Within SOGGA, CdZnAs₄ (space group F222) is found to have a unit cell volume (24 atoms) of 534.6 Å³. SnFeMn₂ (space group Ama2) was studied in PBEsol, where its unit cell volume (Z = 4) equals 211.3 Å³ and its volume per atom equals 13.20 Å³. PdFeZr₂ (space group P4/mmm) was studied in r2SCAN, where its volume of the conventional unit cell equals 70.34 Å³, its number of formula units Z equals 1 and its volume per atom equals 17.59 Å³. MgNi6In5 (space group Immm) was studied in r2SCAN, where its cell volume V (24 atoms) equals 357.4 Å³. CoNd₂SmSi₂ (space group Pnma) was studied in PBE, where its unit cell volume equals 564.7 Å³ and its number of atoms in the cell equals 24. UThCs₂O₆ (space group Fm-3m) was studied in r2SCAN, where its unit cell volume equals 710.0 Å³ and its number of formula units Z equals 4. ZnCd₅Se₃STe₂ (space group Cm) was studied in HSE06, where its unit-cell volume (Z = 2) equals 705.2 Å³ and its volume per atom equals 29.38 Å³. Within r2SCAN+D3(BJ), Li₃NaSe₂ (space group P-4m2) is found to have a conventional cell volume of 117.9 Å³, a number of formula units Z of 1 and a volume per atom of 19.65 Å³.